Calculations on a (100)-cut slab of LaPtRhGe₂ (slab thickness of about 8 Å, indexed in the ordered cell, Pt atoms nearest the surface replaced with Ni) with GGA-PBEsol yield an electronic density of states near the Fermi level (within about 0.2 eV) of 0.695 states/eV per atom.
With r²SCAN, we obtain for CaZn2IrO6 (C2/c) a Zn 3d orbital occupancy per atom of 9.9, a centroid of the occupied Zn 3d PDOS (E_VBM = 0) of -5.29 eV, an Ir 5d orbital occupancy per atom of 6.1, a centroid of the occupied Ir 5d PDOS (E_VBM = 0) of -5.07 eV, an O 2p orbital occupancy per atom of 5.1 and a centroid of the occupied O 2p PDOS (E_VBM = 0) of -3.35 eV.
Calculations on Sr₃Zn₂Ga₄ (C2/m) with r²SCAN (remark: metallic, and in good metals electrons carry most of the heat) yield a B/G of 2.04, a longitudinal sound velocity of 3.73 km s⁻¹, a S-wave velocity VS of 2.03 km s⁻¹, a Debye-averaged speed of sound of 2.26 km s⁻¹, a Debye temperature of 229 K and a minimum lattice contribution to the thermal conductivity of 0.50 W m-1 K-1.
With vdW-DF2, we obtain for SrPt₃Si₂ (P6/mmm) (remark: doubtful) an electronic density of states near the Fermi level (within about 0.2 eV) of 0.555 states/eV per atom.